Computed values

When the (100) surface of K3TaTe4 [I-43m] is calculated with r2SCAN+rVV10, the valence band maximum below the vacuum level is 5.3 eV.
When the (001) face of tetragonal RbFe<sub>2</sub>P<sub>2</sub> [I4/mmm] is calculated with r2SCAN, the valence band maximum below the vacuum level is 1.0 eV.